Crystal	Space group	Case	Method	Work function Φ [eV]
WCoB(013) surface	Pnma	no spin	DFT-r2SCAN	4.75
GdNi2Sn2(111) surface	P4/nmm	-	DFT-r2SCAN	4.04